{"formula": "TiPN3", "sg": "#15", "case": "share: 14", "xc": "PBE0 with 14% exact exchange", "PBE0 bandgap (14% HF exchange) [eV]": 2.32}